Co2NiSi6 in P-3m1
functional: MACE-MPA-0 (machine-learned potential)
conventional cell volume: 117.7 Å³
number of atoms in the cell: 9